Crystal, Symmetry, System, Method, Result
trigonal AlLi2Pd3, "P-3m1, No. 164", -, r2SCAN, electric field gradient (EFG) Vzz at lithium nuclei 0.00 ×10²¹ V/m²; electric field gradient (EFG) Vzz at aluminum nuclei -0.16 ×10²¹ V/m²; ηQ(Al) 0.00; abs(CQ) for Al 0.563 MHz; position of the highest-frequency peak in the aluminum NQR spectrum 0.169 MHz
Mg2Pt2AlGa, P-6m2, 1 + 1 superlattice, PET-OMat-S (machine-learned potential), Hill-averaged shear modulus GH 42.63 GPa; VRH Young's modulus 113.3 GPa; highest Γ-point phonon frequency of the simulation cell 318.7 cm-1; Voigt-Reuss-Hill Poisson ratio ν_VRH 0.329; isotropic aggregate VP 4.316 km s⁻¹; S-wave velocity of the polycrystalline material 2.179 km s⁻¹